First-principles data

According to r²SCAN+U, V2(SO4)3 (R-3) has a total spin moment of 4.00 μB/formula unit.
According to r²SCAN, NiIrGa3 (P3m1) has a total spin moment of 0.00 μB/formula unit.
According to PBE, BaAl2 (Imma) has a total spin moment of 0.00 μB/formula unit.
At the PBE level, tetragonal Pt2 Ta5 W1 (P-4m2, tetragonal) shows a total spin moment of 0.00 μB/formula unit.